Simulation summary

compound	space group	theory	remark	result
rock-salt NbN	-	PBE	-	unit cell volume (Z = 4) 86.98 Å³
matlockite-type BiOI	-	RPBE+D3	-	cell volume V (Z = 2) 153.8 Å³
TiSnSe4	Imma	PBEsol	-	unit-cell volume 578.0 Å³; number of atoms in the cell 24
ZnHgSnGeP4	I-4	r2SCAN	-	unit cell volume 359.5 Å³; number of atoms in the cell 16
ferruccite (NaBF4)	Cmcm	SevenNet-l3i5 (machine-learned potential)	-	volume of the unit cell 302.7 Å³; number of formula units Z 4
Hf$_{3}$Ba$_{4}$Se$_{10}$	#139	r2SCAN	-	unit cell volume (34 atoms) 1002 Å³
Pb$_{2}$LiKS$_{3}$	#8	PBEsol	-	conventional cell volume (Z = 2) 425.9 Å³
TiCrAl	Imma	r2SCAN	-	cell volume (12 atoms) 189.2 Å³
Ga$_{8}$RhGd$_{2}$	#123	PBE+U	-	unit cell volume (Z = 1) 211.9 Å³
VS	Pnma	CHGNet 0.3.0 (machine-learned potential)	-	unit cell volume (Z = 4) 108.0 Å³; volume per atom 13.50 Å³
Li12Mn4SO11	Amm2	r2SCAN+rVV10	not the ground state	cell volume 587.8 Å³; number of atoms in the cell 56
Li2CuN	P3m1	PET-MAD-S 1.6 (machine-learned potential)	-	unit-cell volume (Z = 2) 85.75 Å³
Cr$_{7}$C$_{3}$	#62	BLYP	-	cell volume V 389.6 Å³; number of formula units Z 4
Ga$_{4}$InAs$_{2}$Sb$_{3}$	#160	HSE06	-	unit cell volume (hexagonal axes) 828.9 Å³; number of atoms in the cell 30; volume per atom 27.63 Å³
CoRu$_{7}$	#187	MACE-MPA-0 (machine-learned potential)	-	unit cell volume 108.5 Å³; number of atoms in the cell 8
MgCu2SiTe4	I-42m	optB88-vdW	-	conventional cell volume (16 atoms) 459.6 Å³
GaIn$_{3}$PSb$_{3}$	#25	PET-OMAD-S (machine-learned potential)	-	volume of the unit cell 244.6 Å³; number of formula units Z 1
Sm3Ni6Sb5	P-6	r2SCAN+rVV10	-	unit cell volume (56 atoms) 1105 Å³
calcium titanate-type Al$_{2}$MgO$_{4}$	-	rigid-ion Morse (force field)	-	volume of the conventional unit cell (28 atoms) 238.2 Å³
Ni$_{6}$MgSi$_{4}$	#187	r2SCAN	-	conventional cell volume 132.3 Å³; number of formula units Z 1
Ti3MoSi4	Pmmm	LDA	-	cell volume 110.6 Å³; number of atoms in the cell 8; volume per atom 13.82 Å³
Sc$_{6}$SiS$_{5}$	#12	PET-OMAD-S (machine-learned potential)	-	unit cell volume (24 atoms) 421.3 Å³
thortveitite-type Mg$_{2}$As$_{2}$O$_{7}$	#12	revPBE+D3(BJ)	-	cell volume V 268.5 Å³; number of atoms in the cell 22; volume per atom 12.20 Å³
ZrPbO$_{3}$	#38	PBEsol	-	cell volume V (Z = 2) 144.6 Å³; volume per atom 14.46 Å³
WZnBa$_{2}$Se$_{6}$	#225	r2SCAN	-	unit cell volume 1050 Å³; number of formula units Z 4
Na$_{2}$KP	#225	PBEsol	-	unit cell volume (Z = 4) 366.6 Å³
Sr$_{2}$OPo	#129	PBEsol	-	unit-cell volume 219.5 Å³; number of atoms in the cell 8
Ba2InTaO6	Fm-3m	r2SCAN	-	unit-cell volume 572.8 Å³; number of atoms in the cell 40
CdTa$_{2}$	#69	r2SCAN	-	volume of the conventional unit cell (12 atoms) 224.6 Å³
AuBiO$_{2}$	#15	r2SCAN	-	cell volume (Z = 4) 305.8 Å³
Ga$_{3}$Co$_{6}$NbTa$_{2}$	#71	HSE06	-	cell volume V (Z = 2) 314.8 Å³
PuRb$_{2}$O$_{2}$Br$_{4}$	#12	MACE-MPA-0 (machine-learned potential)	-	volume of the unit cell (18 atoms) 649.1 Å³